When Pr1 Tl1 in Pm-3m is calculated with DFT (r2SCAN), the Fermi-level DOS including spin-orbit effects is 0.62 per eV per atom.